| crystal | symmetry | method | result |
|---|---|---|---|
| C<sub>2</sub>NbTa | P-3m1 | DFT-PBE | cell volume 47.77 Å³; number of formula units Z 1 |
| ClF<sub>4</sub>K<sub>2</sub>La | P4/mmm | DFT (r2SCAN) | unit cell volume 158.9 Å³; number of formula units Z 1 |
| CuMgScTe<sub>3</sub> | P2<sub>1</sub>/m | r2SCAN+rVV10 | cell volume V (Z = 2) 302.3 Å³; volume per atom 25.20 Å³ |
| Bi<sub>2</sub>La<sub>3</sub>Li<sub>3</sub>Sb<sub>2</sub> | I-4 | MACE-MPA-0 (machine-learned potential) | unit cell volume (Z = 4) 1056 Å³; volume per atom 26.39 Å³ |
| Hf2SnN4 | Cmcm | DFT-PBEsol | unit cell volume (Z = 4) 336.1 Å³ |
| Al<sub>5</sub>AsPSb<sub>3</sub> | Imm2 | DFT-PBEsol | unit cell volume 518.4 Å³; number of formula units Z 2; volume per atom 25.92 Å³ |
| ordered CdSe₀.₂₅Te₀.₅S₀.₂₅ | Pm | PET-OMAD-S (machine-learned potential) | cell volume V 241.3 Å³; number of atoms in the cell 8 |
| Pb<sub>5</sub>SSe<sub>2</sub>Te<sub>2</sub> | Imm2 | DFT-PBEsol | unit cell volume 597.6 Å³; number of atoms in the cell 20 |
| Br<sub>6</sub>HgNa<sub>2</sub>Zn | R32 | r2SCAN+rVV10 | volume of the unit cell (hexagonal axes) 891.0 Å³; number of atoms in the cell 30; volume per atom 29.70 Å³ |
| lanthanum lutetium oxide | P3m1 | SevenNet-l3i5+D3(BJ) (machine-learned potential) | unit cell volume (5 atoms) 71.93 Å³ |
| silicon(IV) oxide | P2<sub>1</sub>2<sub>1</sub>2<sub>1</sub> | non-SCC DFTB (tight binding) | unit-cell volume 162.3 Å³; number of atoms in the cell 12; volume per atom 13.52 Å³ |
| Ca<sub>3</sub>Ge<sub>2</sub>In<sub>3</sub>Rh | P-62m | DFT (r2SCAN) | unit-cell volume (Z = 1) 204.8 Å³ |